Formula	Space group	Case	Theory	Result
orthorhombic Au2Mo	Cmcm	-	PBEsol+DMFT	largest lasting moment of a d shell in the paramagnet 0.302 μB; largest instantaneous moment of a d shell 1.871 μB; mass enhancement of the quasiparticles 1.203
Fe7CoN2	I4/mmm	-	PBEsol+DMFT	largest lasting moment of a d shell in the paramagnet 2.752 μB; largest instantaneous moment of a d shell 2.906 μB
hexagonal AlOTi2	P63/mmc	-	PBEsol+DMFT	largest lasting moment of a d shell in the paramagnet 0.171 μB; largest instantaneous moment of a d shell 1.604 μB; mass enhancement of the quasiparticles 1.253
monoclinic Al2Pt2Rh	C2/m	-	PBEsol+DMFT	largest lasting moment of a d shell in the paramagnet 0.042 μB; largest instantaneous moment of a d shell 1.090 μB; mass enhancement of the quasiparticles 1.039
TaMnIrAl	F-43m	-	PBEsol+DMFT	largest lasting moment of a d shell in the paramagnet 0.044 μB; largest instantaneous moment of a d shell 1.703 μB
Co4Ni	Immm	-1.2% biaxial strain in the (100) plane	PBEsol+DMFT	largest lasting moment of a d shell in the paramagnet 0.851 μB; largest instantaneous moment of a d shell 1.634 μB; mass enhancement of the quasiparticles 2.281
trigonal Fe4HfTa	P-3m1	-	PBEsol+DMFT	largest lasting moment of a d shell in the paramagnet 0.816 μB; largest instantaneous moment of a d shell 1.998 μB; mass enhancement of the quasiparticles 1.978
FeCo2Ga	Fm-3m	-1.6% biaxial strain in the (001) plane	PBEsol+DMFT	largest lasting moment of a d shell in the paramagnet 2.558 μB; largest instantaneous moment of a d shell 2.769 μB